Calculated properties

compound	symmetry	case	theory	remark	result
CsTmZnSe3	Cmcm	F atom occupying a Se lattice site, at (0, 0.38, 0.56), Wyckoff 8f	r2SCAN+rVV10 with HSE06 band edges	4f levels left out	(-/+) CTL above the VBM 2.09 eV; (-/+) CTL below the CBM 0.98 eV
h-boron nitride	-	Sb atom occupying a B lattice site	HSE06	-	(+/2+) CTL above the VBM 0.36 eV; (+/2+) CTL below the CBM 5.15 eV; (0/+) CTL above the VBM 0.68 eV; (0/+) CTL below the CBM 4.84 eV; (2-/0) CTL above the VBM 4.86 eV; (2-/0) CTL below the CBM 0.66 eV
BaAgSF	P4/nmm	F vacancy	r2SCAN with HSE06 band edges	further charges may be stable	(-/+) CTL above the VBM 2.47 eV; (-/+) CTL below the CBM 0.06 eV
4H-silicon carbide	-	native Si interstitial	r2SCAN with HSE06 band edges	further charges may be stable	(2+/4+) CTL above the VBM 1.23 eV; (2+/4+) CTL below the CBM 1.91 eV; (0/2+) CTL above the VBM 2.52 eV; (0/2+) CTL below the CBM 0.62 eV